crystal  space group  theory  result
Sc3TlB  Pm-3m  DFT-r2SCAN  conventional cell volume 102.2 Å³; number of atoms in the cell 5
Tl2Hg3Se4  C2/c  rVV10  conventional cell volume (Z = 4) 1063 Å³; volume per atom 29.52 Å³
K₄Al₃Si₃O₁₂Br sodalite  -  DFT-r2SCAN  conventional cell volume (46 atoms) 808.2 Å³; volume per atom 17.57 Å³
GaBP₂  Pmc2₁  DFT-PBEsol  conventional cell volume 123.3 Å³; number of formula units Z 2; volume per atom 15.41 Å³